{"compound": "Ti2RuPdSb2", "space_group": "I-42d", "method": "r2SCAN", "bulk over shear modulus": 2.58, "longitudinal sound speed [km/s]": 5.31, "transverse sound speed [km/s]": 2.68, "mean sound speed [km/s]": 3.01, "Debye temperature [K]": 334, "minimum lattice thermal conductivity [W/(m K)]": 0.83}
{"compound": "Ta0.75Sc0.25B2", "space_group": "P6/mmm", "system": "random alloy", "method": "r2SCAN", "formation energy [eV per atom]": -0.83}
{"compound": "tetragonal AcZn₂VN₄", "space_group": "I-42m", "method": "PBEsol", "lowest optical phonon at the zone centre (negative if imaginary) [cm⁻¹]": 134.7, "mean electronic relative permittivity": 9.355, "long-wavelength refractive index (mean over directions)": 3.059}
{"compound": "rhombohedral Cr₂GeN", "space_group": "R-3m", "method": "r2SCAN", "volume [Å³ per atom]": 11.9}
{"compound": "Sr3Rh4Sn4", "space_group": "I-43m", "method": "r2SCAN", "field gradient Vzz (Sn) [×10²¹ V/m²]": -17.1, "field gradient's asymmetry (Sn)": 0.00}
{"compound": "monoclinic Na₃GaB₄O₉", "space_group": "P2₁/m", "system": "at 600 kelvin", "method": "r2SCAN", "frequency below which heat is carried (50%) [cm-1]": 59, "frequency below which heat is carried (90%) [cm-1]": 181}
{"compound": "cubic YbRhF₆", "space_group": "Fm-3m", "method": "r2SCAN", "electrons per atom (filled shells, F 2p)": 5.6, "band centre from the valence band top (filled shells, F 2p) [eV]": -4.28}
{"compound": "LiBa2Fe2N3", "space_group": "C2/c", "method": "r2SCAN shifted to the HSE06 gap", "refractive index at 589 nm (along b)": 3.10, "refractive index at 589 nm (at 34° from c)": 3.04, "refractive index at 589 nm (at 32° from a)": 4.18}